DFT results

## AgHg2LuSe2S2 (Cm)
r2SCAN results
volume of the unit cell (16 atoms): 437.4 Å³